HSE06 hybrid DFT run on zinc-blende GaAs in F-43m, Se on As's site next to a vacancy of As (remark: Se_As–v_As can rearrange into a lower defect; v_As can rearrange into a lower defect) finished: binding energy (Se(As)⁺¹ + V(As)⁺¹ -> (Se(As)–V(As))⁺², positive means attraction) = -0.07 eV
PBE0 run on HfZrO4 in Pc, Al on Zr's site next to La on Zr's site, an ordered alloy finished: binding energy (Al(Zr)⁻¹ + La(Zr)⁻¹ -> (Al(Zr)–La(Zr))⁻², positive means attraction) = 0.16 eV
HSE06 hybrid DFT run on corundum (Al₂O₃), Hf(Al)–C(Al) pair (remark: C_Al–Hf_Al(-3) has rearranged away from the named sites; the host may rearrange around C_Al–Hf_Al(-3); the host may rearrange around C_Al(-3)) finished: binding energy (C(Al)⁻³ + Hf(Al)⁰ -> (C(Al)–Hf(Al))⁻³, positive means attraction) = 3.01 eV
r2SCAN meta-GGA run on 2H-WSe₂, Mo(W)–Cl(Se) pair finished: binding energy (Cl(Se)⁺¹ + Mo(W)⁰ -> (Cl(Se)–Mo(W))⁺¹, positive means attraction) = 0.05 eV
HSE06 hybrid DFT run on cubic Y₂O₃, Ca(Y)–Ca(Y) pair finished: binding energy (Ca(Y)⁰ + Ca(Y)⁰ -> (Ca(Y)–Ca(Y))⁰, positive means attraction) = 0.68 eV, binding energy (Ca(Y)⁻¹ + Ca(Y)⁻¹ -> (Ca(Y)–Ca(Y))⁻², positive means attraction) = -0.37 eV
HSE06 hybrid DFT run on β-Ga₂O₃, In(Ga)–Ca(Ga) pair finished: binding energy (Fermi level at the host's own trapped hole's level, positive means attraction) = 0.05 eV, binding energy (EF = Ev + Eg/2, positive means attraction) = 0.02 eV, binding energy (n-type limit, EF = Ec, positive means attraction) = 0.02 eV, binding energy (neutral pair from neutral constituents, positive means attraction) = 0.03 eV
HSE06 hybrid DFT run on wurtzite GaN in P6₃mc, Sn(Ga)–O(N) pair finished: binding energy (p-type limit, EF = Ev, positive means attraction) = -0.73 eV, binding energy (EF = Ev + Eg/2, positive means attraction) = -0.73 eV, binding energy (n-type limit, EF = Ec, positive means attraction) = 0.77 eV, binding energy (neutral pair from neutral constituents, positive means attraction) = 0.77 eV
HSE06 hybrid DFT run on zinc blende Si₀.₅Ge₀.₅, Sn(Ge)–Ga(Si) pair, ordered alloy phase (remark: Sn_Ge(0) can rearrange into a lower defect) finished: binding energy (p-type limit, EF = Ev, positive means attraction) = -0.09 eV, binding energy (EF = Ev + Eg/2, positive means attraction) = -0.09 eV, binding energy (n-type limit, EF = Ec, positive means attraction) = -0.09 eV, binding energy (neutral pair from neutral constituents, positive means attraction) = -0.09 eV
HSE06 hybrid DFT run on wurtzite AlN in P6₃mc, V(Al)–Hf(Al) pair (remark: v_Al can rearrange into a lower defect) finished: binding energy (p-type limit, EF = Ev, positive means attraction) = -0.55 eV, binding energy (EF = Ev + Eg/2, positive means attraction) = 2.08 eV, binding energy (n-type limit, EF = Ec, positive means attraction) = 1.32 eV, binding energy (neutral pair from neutral constituents, positive means attraction) = 4.24 eV
HSE06 hybrid DFT run on anatase TiO₂ in I4₁/amd, V(O)–Al(Ti) pair (remark: the host may rearrange around Al_Ti(+1)) finished: binding energy (Fermi level at the host's own trapped hole's level, positive means attraction) = 0.17 eV
PBE0 run on cubic Sc₂O₃, Hᵢ–F(O) pair finished: binding energy (F(O)⁺¹ + Hᵢ⁺¹ -> (F(O)–Hᵢ)⁺², positive means attraction) = -0.17 eV, binding energy (F(O)⁺¹ + Hᵢ⁻¹ -> (F(O)–Hᵢ)⁰, positive means attraction) = 0.43 eV, binding energy (F(O)⁰ + Hᵢ⁻¹ -> (F(O)–Hᵢ)⁻¹, positive means attraction) = 0.18 eV, binding energy (F(O)⁻¹ + Hᵢ⁻¹ -> (F(O)–Hᵢ)⁻², positive means attraction) = -0.04 eV
r2SCAN meta-GGA run on diamond-cubic Ge in Fd-3m, Ga on Ge's site next to P on Ge's site finished: binding energy (Ga(Ge)⁻¹ + P(Ge)⁺¹ -> (Ga(Ge)–P(Ge))⁰, positive means attraction) = 0.54 eV
HSE06 hybrid DFT run on alpha-quartz SiO2 in P3221, Hf on Si's site next to interstitial Na (remark: the host may rearrange around Hf_Si–Na_i(-1); the host may rearrange around Na_i(-1)) finished: binding energy (n-type limit, EF = Ec, positive means attraction) = 1.12 eV
r2SCAN meta-GGA run on monoclinic HfO2 in P21/c, C on O's site next to Sr on Hf's site finished: binding energy (C(O)⁺⁴ + Sr(Hf)⁻² -> (C(O)–Sr(Hf))⁺², positive means attraction) = 2.72 eV, binding energy (C(O)⁺¹ + Sr(Hf)⁻² -> (C(O)–Sr(Hf))⁻¹, positive means attraction) = 1.17 eV, binding energy (C(O)⁰ + Sr(Hf)⁻² -> (C(O)–Sr(Hf))⁻², positive means attraction) = 0.61 eV, binding energy (C(O)⁻¹ + Sr(Hf)⁻² -> (C(O)–Sr(Hf))⁻³, positive means attraction) = -0.47 eV, binding energy (C(O)⁻² + Sr(Hf)⁻² -> (C(O)–Sr(Hf))⁻⁴, positive means attraction) = -1.68 eV
PBE0 run on bixbyite In₂O₃, Zr(In)–C(O) pair (remark: C_O–Zr_In(+7) may not be converged; C_O(+6) may not be converged) finished: binding energy (C(O)⁺⁶ + Zr(In)⁺¹ -> (C(O)–Zr(In))⁺⁷, positive means attraction) = -2.28 eV
HSE06 hybrid DFT run on 3C-SiC in F-43m, Hᵢ–C(Si) pair finished: binding energy (C(Si)⁰ + Hᵢ⁺¹ -> (C(Si)–Hᵢ)⁺¹, positive means attraction) = 1.48 eV, binding energy (C(Si)⁰ + Hᵢ⁺¹ + e⁻ -> (C(Si)–Hᵢ)⁰, positive means attraction) = 2.23 eV